First-principles data

GaV₂Ta (No. 123) by DFT-r2SCAN => average DOS within approximately ±0.2 eV of the Fermi level 0.729 states/eV per atom, mean carrier speed at the Fermi energy 2.637 10⁵ m/s, orientationally averaged unscreened plasma frequency 3.354 eV, ωp (basal plane) 3.291 eV, c-axis unscreened plasma energy 3.478 eV, direction-averaged ρλ 14.56 10⁻¹⁶ Ω m²
ZrMoS4 (Pm), +1.5% biaxial strain in the (001) plane by HSE06+D3(BJ) => average DOS within approximately ±0.2 eV of the Fermi level 0.195 states/eV per atom, elastic strain energy 5.952 meV per atom, average in-plane stress (tensile positive) 3.406 GPa
NbSi₂ (No. 63) by rev-vdW-DF2 => average DOS within approximately ±0.2 eV of the Fermi level 0.414 states/eV per atom
HgAg₃Y₄ (No. 123) by DFT-r2SCAN => average DOS within approximately ±0.2 eV of the Fermi level 0.616 states/eV per atom
Ga₂Cu₃ (No. 164) by DFT-PBEsol => average DOS within approximately ±0.2 eV of the Fermi level 0.254 states/eV per atom
Cu₂In₃Ca₂ (No. 12), with the lattice vectors of Ca₂Mg₃Cu₂ by DFT-r2SCAN => average DOS within approximately ±0.2 eV of the Fermi level 0.453 states/eV per atom
Nb2W5 (R-3m) by optB88-vdW => average DOS within approximately ±0.2 eV of the Fermi level 0.431 states/eV per atom
Ru₂ScP₂ (No. 139) by r²SCAN+rVV10 => average DOS within approximately ±0.2 eV of the Fermi level 0.372 states/eV per atom